Sr2ScRuO6 in P-1, triclinic
functional: HSE06
remark: other calculations of this phase find no net moment
total magnetic moment: 3.00 μB per formula unit

CrTaO4 in I4_1md, tetragonal
functional: BLYP
remark: other calculations of this phase find no net moment
total magnetic moment: 3.0 μB per formula unit